First-principles data

We ran DFT (r2SCAN) on the (11-20) face of rhombohedral potassium hexafluoroplatinate(V) [R-3m] (d_slab = 7.6 Å) and found that its density of electronic states g(E) within roughly 0.2 eV on either side of the Fermi level is 1.591 states/eV per atom.
We ran OFR2 on orthorhombic Cu3AlPt2TaTi [Pmm2] and found that its density of electronic states g(E) within roughly 0.2 eV on either side of the Fermi level is 0.613 states/eV per atom.
We ran DFT (r2SCAN) on rhombohedral Al2NiFe4 [R-3m] (P = 2 GPa) and found that its density of electronic states g(E) within roughly 0.2 eV on either side of the Fermi level is 0.527 states/eV per atom, its spin polarisation of the electronic states near the Fermi level is -23.07 % and its largest local magnetic moment (spin contribution) is 2.466 μ_B.
We ran LDA+SOC on monoclinic VNbB8 [C2/m] (P = 3 GPa) and found that its density of electronic states g(E) within roughly 0.2 eV on either side of the Fermi level is 0.319 states/eV per atom.
We ran HISS on tetragonal MoZr5Si4 [P4/m] and found that its density of electronic states g(E) within roughly 0.2 eV on either side of the Fermi level is 0.344 states/eV per atom.
When hexagonal BaAs [P63/mmc] is calculated with hybrid DFT (HSE06), the density of electronic states g(E) within roughly 0.2 eV on either side of the Fermi level is 0.231 states/eV per atom and the mean carrier speed at the Fermi energy is 7.431 10⁵ m/s.
We ran DFT (r2SCAN) on rhombohedral AlZn2Y [R-3m] (constrained to the YPd2Al lattice) and found that its density of electronic states g(E) within roughly 0.2 eV on either side of the Fermi level is 0.393 states/eV per atom, its mean carrier speed at the Fermi energy is 6.512 10⁵ m/s, its directionally averaged bare plasma frequency is 5.241 eV, its intraband plasma frequency ω_p (E ∥ ab) is 4.815 eV, its bare c-axis plasma frequency ω_p,c is 6.002 eV and its directionally averaged resistivity–mean free path product is 13.36 10⁻¹⁶ Ω m².
When tetragonal ZnNi2Mo [P4/mmm] is calculated with DFT (r2SCAN), the density of electronic states g(E) within roughly 0.2 eV on either side of the Fermi level is 0.698 states/eV per atom and the mean carrier speed at the Fermi energy is 3.646 10⁵ m/s.
When the tetragonal Zn2Au2Sr(100) surface [P4/nmm] (d_slab = 4.5 Å) is calculated with GAM (remark: doubtful: the k-mesh, or the interpolation on it, may be too coarse), the density of electronic states g(E) within roughly 0.2 eV on either side of the Fermi level is 0.402 states/eV per atom.
We ran DFT (r2SCAN) on hexagonal CoTiGe [P-62m] (uniaxially strained by +1.6% along [0001]) and found that its density of electronic states g(E) within roughly 0.2 eV on either side of the Fermi level is 0.625 states/eV per atom, its spin polarisation of the electronic states near the Fermi level is 15.69 % and its largest local magnetic moment (spin contribution) is 0.525 μ_B.
When tetragonal AlPd2Pt [P4/mmm] is calculated with DFT (LDA), the density of electronic states g(E) within roughly 0.2 eV on either side of the Fermi level is 0.769 states/eV per atom and the mean carrier speed at the Fermi energy is 3.737 10⁵ m/s.
When Fe3Pt2 [I4/mmm] (on the lattice of Fe3Co2) is calculated with r2SCAN+rVV10, the density of electronic states g(E) within roughly 0.2 eV on either side of the Fermi level is 0.708 states/eV per atom, the spin polarisation of the electronic states near the Fermi level is -17.22 % and the largest local magnetic moment (spin contribution) is 2.748 μ_B.
When monoclinic Nb2PdS6 [C2/m] (-1.2% (010) biaxial strain) is calculated with DFT (r2SCAN), the density of electronic states g(E) within roughly 0.2 eV on either side of the Fermi level is 0.132 states/eV per atom.
We ran WC on cubic Co7Mn [Fm-3m] and found that its density of electronic states g(E) within roughly 0.2 eV on either side of the Fermi level is 1.496 states/eV per atom, its spin polarisation of the electronic states near the Fermi level is -11.48 % and its largest local magnetic moment (spin contribution) is 1.757 μ_B.
We ran AM05 on InMg [P4/mmm] and found that its density of electronic states g(E) within roughly 0.2 eV on either side of the Fermi level is 0.390 states/eV per atom.
When NiAuSn [I4/mmm] (-1.5% uniaxial strain along [100]) is calculated with r2SCAN+rVV10, the density of electronic states g(E) within roughly 0.2 eV on either side of the Fermi level is 0.625 states/eV per atom, the energy relative to the unstrained structure is 1.267 meV per atom and the applied uniaxial stress (σ > 0 for tension) is -1.544 GPa.
We ran optB88-vdW on Cu3SbS4 [P-43m] and found that its density of electronic states g(E) within roughly 0.2 eV on either side of the Fermi level is 0.430 states/eV per atom, its G_H is 18.04 GPa, its Young's modulus (Voigt–Reuss–Hill average) is 49.69 GPa, its C11 is 86.17 GPa, its C12 is 58.13 GPa and its C44 is 21.35 GPa.
We ran OFR2 on cubic Sc3Sb [Pm-3n] and found that its density of electronic states g(E) within roughly 0.2 eV on either side of the Fermi level is 1.185 states/eV per atom.
When CaAg6Ga2 [P4/mmm] is calculated with DFT (PBEsol) (remark: doubtful: the k-mesh, or the interpolation on it, may be too coarse), the density of electronic states g(E) within roughly 0.2 eV on either side of the Fermi level is 0.288 states/eV per atom.
When the tetragonal Nb2HfSi2(100) surface [P4/mbm] (d_slab = 6.8 Å) is calculated with DFT (r2SCAN), the density of electronic states g(E) within roughly 0.2 eV on either side of the Fermi level is 0.966 states/eV per atom.
When trigonal MoSeTe [P-3m1] is calculated with r2SCAN+rVV10, the density of electronic states g(E) within roughly 0.2 eV on either side of the Fermi level is 0.394 states/eV per atom.